Calculated properties

| Formula | Symmetry | Method | Result |
|---|---|---|---|
| AsNb4P3 | Cm | GGA-PBE | volume of the conventional unit cell 262.2 Å³; number of formula units Z 2 |
| lithium orthogermanate (Li4GeO4) | P-42_1c | r²SCAN | volume of the conventional unit cell (Z = 2) 165.8 Å³ |